Calculated properties

crystal & theory & remark & barrier height for holes going from GaS to PtTeSe [eV] \\
\hline
PtTeSe/gallium(II) sulfide heterobilayer & r2SCAN+rVV10 with HSE06 band edges & this method failed a lab check: barrier for holes & -1.211 \\